Calculated properties

1. LiHF2 (space group R-3m): r2SCAN+D4 cell volume (hexagonal axes, Z = 3) 98.02 Å³, volume per atom 8.168 Å³
2. triclinic RbW$_5$ReAsTe$_7$ (space group #1): DFT-r2SCAN volume of the unit cell 396.4 Å³, number of atoms in the cell 15, volume per atom 26.43 Å³